DFT results

Task: estimate the r²SCAN result for pyrite-type CdS2.
Answer: number of electrons in occupied 4d states per Cd atom 10, occupied Cd 4d band center relative to the valence band maximum -8.50 eV, number of electrons in occupied 3p states per S atom 4.7 and occupied S 3p band center relative to the valence band maximum -3.64 eV

Task: estimate the r²SCAN with spin–orbit coupling result for conduction-band electrons in Li3OBr antiperovskite.
Answer: Seebeck coefficient (1e+18 cm⁻³ doping, 900 K) -651 μV K⁻¹, Seebeck coefficient (1e+19 cm⁻³ doping, 900 K) -454 μV K⁻¹, Seebeck coefficient (1e+20 cm⁻³ doping, 900 K) -261 μV K⁻¹ and Seebeck coefficient (1e+21 cm⁻³ doping, 900 K) -107 μV K⁻¹